InSbS (C2/m, No. 12), V_S
functional: r2SCAN+rVV10 with HSE06 band edges
ε(0/−) − Ev: 1.13 eV
Ec − ε(0/−): 0.28 eV
ε(−/2−) − Ev: 1.15 eV
Ec − ε(−/2−): 0.26 eV

PbZrO3 (Amm2), O vacancy, site 4e at 0.5 0.23 0.15
functional: HSE06
remark: further charges may be stable; By its imaginary polar vibration the perfect crystal would distort at 0 K, and these numbers are for the undistorted form
ε(2+/0) − Ev: 2.90 eV
Ec − ε(2+/0): 0.79 eV
ε(0/2−) − Ev: 3.51 eV
Ec − ε(0/2−): 0.18 eV

CoAs2 (P21/c), Se on As's site, site 4e at 0.35 0.63 0.13
functional: r2SCAN with HSE06 band edges
ε(+/0) − Ev: 0.27 eV
Ec − ε(+/0): 0.01 eV

MgGe₂O₅ (P1̄, No. 2), Li_Mg
functional: HSE06
remark: further charges may be stable
ε(0/−) − Ev: 0.94 eV
Ec − ε(0/−): 3.72 eV

orthorhombic As₂O₅, W_As, 4a site at (0.12, 0.65, 0.9)
functional: DD-RSH-CAM
remark: further charges may be stable
ε(+/0) − Ev: 4.09 eV
Ec − ε(+/0): 1.82 eV

YCuOSe (P4/nmm), O on Se's site
functional: HSE06
ε(0/2−) − Ev: 1.59 eV
Ec − ε(0/2−): 0.84 eV

wurtzite AlN (P6₃mc, No. 186), Li_Al–S_N
functional: r2SCAN
ε(2+/+) − Ev: -0.07 eV
ε(+/0) − Ev: 0.35 eV
ε(0/−) − Ev: 0.84 eV

Cu6As4S9 (P1), As vacancy, site 1a at 0.26 0.75 1.0
functional: r2SCAN with HSE06 band edges
remark: further charges may be stable
ε(+/−) − Ev: 0.16 eV
Ec − ε(+/−): 0.95 eV
ε(−/2−) − Ev: 0.47 eV
Ec − ε(−/2−): 0.64 eV

diamond (C), Al_C–B_C
functional: r2SCAN
ε(+/0) − Ev: -0.19 eV
ε(0/−) − Ev: 1.70 eV
ε(−/2−) − Ev: 3.62 eV

K₃VO₃S (P2₁/m, No. 11), S_O, 2e Wyckoff site, (x, y, z) = (0.69, 0.25, 0.52)
functional: r2SCAN with HSE06 band edges
remark: further charges may be stable
ε(+/0) − Ev: 0.80 eV
Ec − ε(+/0): 3.53 eV

LiVO₂(TeO₃) (P2₁2₁2₁, No. 19), Te_Li
functional: HSE06
ε(5+/3+) − Ev: 1.01 eV
Ec − ε(5+/3+): 3.01 eV
ε(3+/2+) − Ev: 1.74 eV
Ec − ε(3+/2+): 2.28 eV

rhombohedral LiNbO₃ (R3c, No. 161), Li_Nb
functional: r2SCAN with HSE06 band edges
ε(+/0) − Ev: 1.82 eV
Ec − ε(+/0): 3.21 eV
ε(0/4−) − Ev: 2.11 eV
Ec − ε(0/4−): 2.93 eV

brownmillerite Sr₂In₂O₅, indium-site vanadium, 4b position, fractional coordinates 0.25, 0.56, 0.03
functional: HSE06
remark: further charges may be stable
ε(2+/+) − Ev: 1.23 eV
Ec − ε(2+/+): 1.08 eV

2H-GaAs, Mg_Ga
functional: DD-RSH-CAM
ε(0/−) − Ev: 0.04 eV
Ec − ε(0/−): 1.49 eV
experiment: GaAs (zincblende, F-43m): defect level above the valence band = 0.03 eV (for Mg, acceptor)

Sr₂VN₃ (C2/c, No. 15), Hᵢ
functional: DD-RSH-CAM
ε(+/0) − Ev: 1.95 eV
ε(0/−) − Ev: 2.87 eV

Ba₃AlF₉ (Pnma, No. 62), Baᵢ
functional: HSE06
remark: further charges may be stable
ε(2+/+) − Ev: 7.43 eV
Ec − ε(2+/+): 1.51 eV

alpha-La₂S₃, O_S, multiplicity 4, Wyckoff letter c, fractional position 0.01, 0.25, 0.39
functional: HSE06
ε(+/0) − Ev: 0.18 eV
Ec − ε(+/0): 1.55 eV

Bi₄SeS₅ (C2/m, No. 12), V_Se
functional: HSE06
remark: further charges may be stable
ε(2+/0) − Ev: 0.41 eV
Ec − ε(2+/0): 0.58 eV

NaW₂O₅(AsO₄) (P2₁2₁2₁, No. 19), V_O, 4a site at (0.1, 0.75, 0.2)
functional: r2SCAN with HSE06 band edges
remark: further charges may be stable
ε(2+/0) − Ev: 2.37 eV
Ec − ε(2+/0): 0.85 eV

brannerite-type ZnV₂O₆, Li_Zn
functional: DD-RSH-CAM
ε(3+/2+) − Ev: 0.39 eV
Ec − ε(3+/2+): 4.48 eV

BiScS₃ (P2₁/m, No. 11), V_S, 2e Wyckoff site, (x, y, z) = (0.73, 0.25, 0.97)
functional: DD-RSH-CAM
remark: further charges may be stable
ε(2+/0) − Ev: 0.93 eV
Ec − ε(2+/0): 1.08 eV

Ruddlesden–Popper Nd₂Ti₂O₅S₂, V_Nd
functional: r2SCAN with HSE06 band edges
remark: further charges may be stable; 4f levels left out
ε(+/3−) − Ev: 0.85 eV
Ec − ε(+/3−): 1.18 eV

wurtzite GaP, O_P
functional: DD-RSH-CAM
ε(+/0) − Ev: 1.26 eV
Ec − ε(+/0): 1.03 eV
ε(0/−) − Ev: 1.35 eV
Ec − ε(0/−): 0.94 eV
experiment: GaP (F-43m): defect level above the valence band = 1.4515 eV (for O, donor level, counted from valence band top, photoneutralization threshold), defect level below the conduction band = 0.896 eV (for O, deep donor)

NaLuS₂ (R3̄m, No. 166), Sᵢ
functional: r2SCAN with HSE06 band edges
ε(2+/+) − Ev: 0.15 eV
Ec − ε(2+/+): 3.13 eV
ε(+/0) − Ev: 0.50 eV
Ec − ε(+/0): 2.78 eV
ε(0/2−) − Ev: 3.11 eV
Ec − ε(0/2−): 0.17 eV

Hf₃ZrO₈ (P1̄, No. 2), Nb_Zr
functional: HSE06
ε(+/0) − Ev: 3.53 eV
Ec − ε(+/0): 1.98 eV
ε(0/−) − Ev: 4.29 eV
Ec − ε(0/−): 1.22 eV

Na3OCl (Pm-3m), S on Cl's site
functional: r2SCAN with HSE06 band edges
remark: further charges may be stable
ε(0/−) − Ev: 1.35 eV
Ec − ε(0/−): 2.23 eV

Bi₂Mg₄O₉ (P3̄c1, No. 165), N_O, Wyckoff position 6f (0.3, 0, 0.25)
functional: HSE06
ε(3+/2+) − Ev: 1.39 eV
Ec − ε(3+/2+): 1.46 eV
ε(0/−) − Ev: 2.11 eV
Ec − ε(0/−): 0.74 eV

sinoite (Si₂N₂O), O_N–V_N
functional: r2SCAN
remark: O_N–v_N(+4) can rearrange into a lower defect; O_N–v_N(+4) may not be converged; at or just beyond a band edge in HSE06
ε(4+/2+) − Ev: -0.91 eV

BiInS₃ (P2₁/m, No. 11), V_In
functional: HSE06
remark: further charges may be stable
ε(3+/+) − Ev: 0.46 eV
Ec − ε(3+/+): 1.51 eV
ε(+/3−) − Ev: 1.03 eV
Ec − ε(+/3−): 0.94 eV

Mg₃BiN (Pm3̄m, No. 221), Mgᵢ
functional: HSE06
remark: further charges may be stable
ε(2+/+) − Ev: 1.25 eV
Ec − ε(2+/+): 0.02 eV
ε(+/0) − Ev: 1.26 eV
Ec − ε(+/0): 0.00 eV

L-Mg₂NF, V_F
functional: HSE06
ε(+/0) − Ev: 2.23 eV
Ec − ε(+/0): 1.37 eV
ε(0/−) − Ev: 3.03 eV
Ec − ε(0/−): 0.57 eV

3C-SiC, V_C–V_C
functional: r2SCAN
ε(4+/3+) − Ev: 0.01 eV
ε(3+/2+) − Ev: 0.20 eV
ε(2+/+) − Ev: 0.97 eV
ε(+/0) − Ev: 1.43 eV